Calculated properties

Task: estimate the r²SCAN result for Ti3Au2Ga (#123).
Answer: mean imaginary dielectric constant ε₂ due to interband transitions at wavelengths of 800 to 2500 nm 31

Task: estimate the r2SCAN+rVV10 result for Ba2Cu2ZrSe5 (C2/m).
Answer: mean phonon frequency ⟨ω⟩ for Ba atoms 86 1/cm, mean phonon frequency ⟨ω⟩ for Cu atoms 123 1/cm, mean phonon frequency ⟨ω⟩ for Zr atoms 127 1/cm and mean phonon frequency ⟨ω⟩ for Se atoms 142 1/cm

Q: What does r2SCAN+rVV10 give for a (001)-oriented surface of Ta2WMn (#51) (8.8-Å-thick slab)?
A: The calculated bandgap energy is 0.00 eV.

Q: What does r²SCAN give for TmPd2In (#225)?
A: The ρ(300 K) is 17.0 μΩ-cm.

Task: estimate the r²SCAN result for ScTiN2 (R-3m).
Answer: ΔHf -2.06 eV per atom

Task: estimate the r²SCAN result for PtGe (#194).
Answer: electric field gradient Vzz at Ge 2.83 ×10²¹ V/m², EFG asymmetry parameter η at the Ge site 0.00, abs(CQ) for Ge 13.4 MHz and highest ν_NQR(Ge) 2.24 MHz

Task: estimate the LDA result for SrCaMgP2 (Cmc21).
Answer: hole conductivity effective mass (directional harmonic mean) 0.411 mₑ

Q: What does r2SCAN with spin–orbit coupling give for Pt2CdZn (#123) (remark: The undoped crystal's own electrons and holes change the coefficient by 10 μV/K or more up to 10²¹ per cm³ at 300 K, up to 10²¹ at 600 K and up to 10²¹ at 900 K, and the second set's often at heavier doping and lower temperature too. Those values hang on the overlap, and on giving electrons and holes the same relaxation time)?
A: The Seebeck coefficient Sa of the undoped material at 300 K is 2 uV/K, the Seebeck coefficient Sa of the undoped material at 600 K is 3 uV/K, the Seebeck coefficient Sa of the undoped material at 900 K is 4 uV/K, the thermopower S (undoped, c direction, 300 K) is -2 uV/K, the thermopower S (undoped, c direction, 600 K) is -4 uV/K and the thermopower S (undoped, c direction, 900 K) is -6 uV/K.

Q: What does r2SCAN+SOC give for UCdO4 (#166) ((0001) plane strained biaxially by +3%)?
A: The hole conductivity effective mass (directional harmonic mean) is 1.858 mₑ, the strain energy is 13.56 meV atom⁻¹ and the mean in-plane stress σ∥ (positive = tensile) is 5.447 GPa.

Task: estimate the r²SCAN result for a (101)-oriented surface of beta-PdZn (#123).
Answer: work function 4.73 eV

Task: estimate the r²SCAN result for defect chalcopyrite CdGa2Te4 (I-4) (temperature: 300).
Answer: lattice thermal conductivity along the most conductive direction at 300 K (BTE, r2SCAN) 3.96 W m⁻¹ K⁻¹, isotropic average of the lattice thermal conductivity tensor at 300 K without isotopic disorder (phonon Boltzmann equation, r2SCAN meta-GGA) 3.61 W m⁻¹ K⁻¹, four-phonon scattering fraction for heat-carrying modes at 300 K from the Boltzmann transport equation with r2SCAN 9.9 %, MFP below which phonons contribute 50% of κ_lat at 300 K (r²SCAN, BTE) 89.4 nm, BTE-calculated LTC along the a axis at 300 K using r2SCAN 3.36 W m⁻¹ K⁻¹ and phonon thermal conductivity along b at 300 K from r²SCAN Boltzmann transport calculations 3.36 W m⁻¹ K⁻¹

Task: estimate the HSE result for LiThF5 (#88).
Answer: calculated minimum vertical gap between the valence and conduction bands 9.36 eV, calculated band gap with SOC 9.12 eV and calculated lowest direct energy gap with spin–orbit effects 9.14 eV

Task: estimate the r²SCAN result for La6Ni2Ge (#71).
Answer: La 5d orbital occupancy per atom 2.3, normalized first moment of the occupied La 5d projected density of states about EF -1.51 eV, La 4f orbital occupancy per atom 0.2, normalized first moment of the occupied La 4f projected density of states about EF -1.28 eV, Ni 3d orbital occupancy per atom 8.8 and normalized first moment of the occupied Ni 3d projected density of states about EF -2.07 eV

Task: estimate the GGA-PBEsol result for K3In2Cl5 (I4/mmm) (on the lattice of K3In2Br5).
Answer: lowest q = 0 optical phonon frequency ν_opt (minus sign if imaginary) -41.61 1/cm, average electronic part of the relative permittivity 3.305 and directionally averaged long-wavelength refractive index 1.818

Task: estimate the MS2 result for NbCo3Ni2 (P4/mmm) (remark: doubtful: it includes the strain energy of another functional's geometry).
Answer: ΔHf 0.01 eV per atom

Q: What does r²SCAN give for LiMgZnTa2N5 (Cc)?
A: The rigidity modulus is 54 GPa and the modulus of elasticity is 139 GPa.